DFT results

When triclinic ZnAl2Se3S [P1, triclinic] is calculated with HSE06, the ion-clamped dielectric constant is 5.30, the optical refractive index is 2.30, the optical anisotropy Δn is 0.014, the optical reflectivity at photon energies below Eg is 0.156 and the αe is 23.0 Å³ per formula unit.
When monoclinic Sr6ZnIr2O12 [C2/m, monoclinic] is calculated with r2SCAN, the bulk modulus B is 126 GPa.
When rhombohedral Au3InGa7 [R-3c, rhombohedral] is calculated with r2SCAN, the ε2 at 0.5 eV excluding the intraband (Drude) term is 133, the ε2 at 0.75 eV excluding the intraband (Drude) term is 93, the ε2 at 1 eV excluding the intraband (Drude) term is 64, the ε2 at 1.25 eV excluding the intraband (Drude) term is 53, the ε2 at 1.5 eV excluding the intraband (Drude) term is 52 and the ε2 at 2 eV excluding the intraband (Drude) term is 32.
We ran HSE06 with spin–orbit coupling on negative charge carriers (e⁻) in rhombohedral Cs3(B12H12)Br [R-3m, rhombohedral] and found that its peak thermoelectric power factor per relaxation time at room temperature is 4.2 ×10¹⁰ W/(m K² s), its peak thermoelectric power factor per relaxation time at 600 K is 15 ×10¹⁰ W/(m K² s) and its peak thermoelectric power factor per relaxation time at 900 K is 28 ×10¹⁰ W/(m K² s).
We ran r²SCAN+rVV10 with HSE06 band edges on 3R-tungsten diselenide and found that its p-type doping limit above the VBM is -1.63 eV and its n-type pinning energy below the conduction band minimum is -0.86 eV.
We ran r2SCAN on CsAgSe [P63/mmc] and found that its hole effective mass (harmonic mean over directions) is 0.195 m_0.
We ran r2SCAN on V2P [Pnma] and found that its ε2 at 3 eV excluding the intraband (Drude) term is 16 and its ε2 at 5 eV excluding the intraband (Drude) term is 7.7.
We ran r²SCAN with HSE06 band edges on a largely disordered RuSc gate on ZrO2, with 4.5 interfacial O atoms per nm² (remark: a learned potential made the glass; doubtful) and found that its φBp is 4.268 eV.